| Crystal | Method | Result |
|---|---|---|
| Zr(10-10)/NiAs(10-11) interface | r2SCAN+rVV10 | work of separation per unit area 4.11 J/m^2; shortest nearest-neighbor distance across the interface 2.43 Å; contact potential across the interface -0.950 eV |
| P42/nmc HfO2(001) on P-1 HfZrO4(001) [baddeleyite (001)] | r2SCAN+rVV10 | work of separation per unit area 3.66 J/m^2; shortest nearest-neighbor distance across the interface 2.13 Å; potential step due to the interface dipole 0.04 eV |